Computed values

C<sub>5</sub>H<sub>11</sub>MnNO<sub>6</sub> (Cc)
functional: r2SCAN+U+rVV10 and HSE06
max. polar LO freq.: 3168 1/cm

MgAl<sub>2</sub>TiO<sub>6</sub> (P-3m1)
functional: rigid-ion Morse (force field)
shear modulus (VRH average): 77.74 GPa
E<sub>VRH</sub>: 197.5 GPa
elastic stiffness coefficient c<sub>11</sub>: 332.1 GPa
elastic stiffness coefficient c<sub>12</sub>: 148.1 GPa
elastic stiffness coefficient c<sub>13</sub>: 82.46 GPa
elastic stiffness coefficient c<sub>33</sub>: 144.4 GPa

Ba<sub>2</sub>Sr<sub>6</sub>Cu<sub>3</sub>Co<sub>5</sub>O<sub>24</sub> (P2)
functional: r2SCAN+U
Bader volume averaged over Ba sites: 19.4 Å³
Bader volume averaged over Sr sites: 15.1 Å³
Bader volume averaged over Cu sites: 7.3 Å³
Bader volume averaged over Co sites: 6.8 Å³
Bader volume averaged over O sites: 11.5 Å³

Y<sub>12</sub>Ni<sub>6</sub>Pb (Im-3), (110) surface, outermost layer a half layer of Pb, subsurface YNi
functional: r2SCAN meta-GGA
direction-averaged surface stress (tensile positive): 0.4 N/m

LaFe<sub>2</sub>C<sub>3</sub> (Cmcm)
functional: r2SCAN meta-GGA
magnetic moment per atom: 0.00 μB/atom

Bi<sub>3</sub>InO<sub>6</sub> (Cmc2<sub>1</sub>), (110) surface
functional: r2SCAN meta-GGA
valence band maximum below the vacuum level: 5.76 eV

I4/mmm CaO2(001) on F-43m InP(110)
functional: r2SCAN+rVV10 with HSE06 band edges
E<sub>v</sub>(CaO<sub>2</sub>) - E<sub>v</sub>(InP): -1.54 eV
E<sub>c</sub>(CaO<sub>2</sub>) - E<sub>c</sub>(InP): 2.19 eV

LuBi2O4I (P4/mmm)
functional: r2SCAN meta-GGA
band gap pressure coefficient: 108 meV/GPa
calculated volumetric deformation potential of the energy gap: -7.35 eV
bulk modulus (K): 68.3 GPa

Rb<sub>2</sub>BaOs<sub>2</sub>O<sub>7</sub> (I4/mmm)
functional: r2SCAN meta-GGA
calculated E<sub>g</sub> (direct): 0.94 eV
calculated band gap with SOC: 0.60 eV

Cu<sub>6</sub>Zn<sub>5</sub>Ge (P2/m), N<sub>i</sub><sup>0</sup> center, 24-atom cell, from the pure elements
functional: MACE-MPA-0 (machine-learned potential)
E<sub>form</sub>: 1.74 eV

BaCuB<sub>2</sub>O<sub>5</sub> (C2)
functional: r2SCANh
magnetic moment per atom: 0.11 μB/atom

wurtzite CdSe (P6<sub>3</sub>mc), Ag<sub>Cd</sub> center
functional: HSE06 hybrid DFT
remark: further charges may be stable
zero-phonon line (ZPL) for electron capture at q = 0: 1.16 eV
relaxation energy E<sub>rel</sub> (electron capture, initial charge 0): 0.15 eV
emission peak energy for radiative electron capture in charge state 0: 1.01 eV
300 K emission peak width (FWHM) for capture of a CBM electron by the 0 charge state: 0.21 eV

Hf<sub>4</sub>GaPb (I422)
functional: DFT (PBEsol)
remark: without LO-TO splitting
highest phonon wavenumber at q = 0 (without LO–TO splitting): 241 1/cm

C<sub>5</sub>P<sub>4</sub> (R3c)
functional: r2SCAN+D3(BJ)
volume per atom: 21.6 Å3/atom

ZrAgGe<sub>2</sub> (P4/nmm)
functional: SevenNet-l3i5 (machine-learned potential)
lowest Γ-point phonon frequency excluding acoustic modes (imaginary reported as negative): 62.43 1/cm

ordered YTe<sub>0.8</sub>S<sub>0.2</sub> (I4/mmm)
functional: r2SCAN+rVV10
ε<sub>2</sub>^inter(0.5 eV): 21
ε<sub>2</sub>^inter(0.75 eV): 15
ε<sub>2</sub>^inter(1 eV): 15
ε<sub>2</sub>^inter(1.25 eV): 12
ε<sub>2</sub>^inter(1.5 eV): 11
ε<sub>2</sub>^inter(2 eV): 6.5